compound & space group & system & theory & result \\
\hline
WZ InP & - & biaxially strained by -2.4% in the (10$\bar{1}$0) plane & DFT (PBEsol) & elastic strain energy 11.68 meV per atom; half-trace of the in-plane stress tensor (compression negative) -3.113 GPa \\
CdNbO3F & P21/m & - & r2SCAN meta-GGA & Bader partial charge averaged over Cd sites 1.44 e; Bader partial charge averaged over Nb sites 2.85 e; Bader partial charge averaged over O sites -1.17 e; Bader partial charge averaged over F sites -0.78 e \\
SrZrP$_{2}$O$_{8}$ & P$\bar{3}$m1 & - & r2SCAN meta-GGA & conduction-band effective mass 0.84 m_e \\
Sr$_{2}$CaHf$_{3}$(BO$_{3}$)$_{6}$ & R3 & - & PBE0 & computed band gap 7.72 eV \\
BaC2O5 & C2/c & - & HSE06 hybrid DFT & ion-clamped dielectric constant 2.13; lowest Γ-point optical vibrational wavenumber 57 cm-1; highest zone-centre phonon wavenumber with the longitudinal-optical (LO) correction 1793 cm-1 \\
SrPdH$_{6}$ & R$\bar{3}$m & - & DFT (PBEsol) & conduction-band effective mass 0.33 m_e \\
TaTe$_{4}$ & P4/mcc & - & r²SCAN+rVV10 & resistivity × MFP, worst axis 70.7 ×10⁻¹⁶ Ω m² \\
Ca$_{4}$H$_{6}$BrCl & C2/m & - & SevenNet-0 (machine-learned potential) & formation energy per atom -1.03 eV atom⁻¹ \\
Ga$_{5}$N$_{3}$As$_{2}$ & R3m & biaxially strained by +1% in the (10$\bar{1}$0) plane & CHGNet 0.3.0 (machine-learned potential) & cell volume per atom 15.6 Å³/atom \\
BaSrZnF$_{6}$ & Imm2 & - & evGW0@r²SCAN & computed band gap 8.64 eV \\
Bi$_{6}$SeO$_{12}$ & R$\bar{3}$ & - & r2SCAN meta-GGA & Bi-projected mean phonon frequency 107 cm-1; Se-projected mean phonon frequency 285 cm-1; O-projected mean phonon frequency 360 cm-1 \\
Li$_{2}$SrTe$_{2}$ & P$\bar{3}$m1 & - & DFT (PBEsol) & conduction-band effective mass 0.56 m_e \\
Hf3InP & Cmcm & - & v2-sregTM & computed band gap 0.00 eV \\
Ag$_{3}$Ge$_{15}$O$_{26}$ (001) & Pm & - & r2SCAN meta-GGA & γ$_{surf}$ 0.17 J/m2 \\
Mo16AgAu & C2/m & -1.6% uniaxial strain along [100] & r2SCAN meta-GGA & first-shell Ag bond distance (max.) 3.237 Å; mean strain normal to the load axis 0.654 % \\
ScPo & P6$_{3}$/mmc & - & r2SCAN meta-GGA & ω$_{p}$,min over all directions 1.99 eV; highest Drude plasma frequency along any direction 3.93 eV; product of bulk resistivity and electron mean free path 23.7 10⁻¹⁶ Ω m²; ρλ figure of merit along the optimum axis 12.9 10⁻¹⁶ Ω m²; ρλ figure of merit along the least favorable axis 41.0 10⁻¹⁶ Ω m²; rms Fermi velocity 3.51 10⁵ m/s \\